DFT results

Calculations on La₅Zn [C2/m, monoclinic] with r²SCAN yield a volume of 34.4 Å³/atom.